DFT results

With r²SCAN+D3(BJ), we obtain for C₄H₄TlI₃N₂ (No. 2) a longest N bond length in the first coordination shell of 1.333 Å.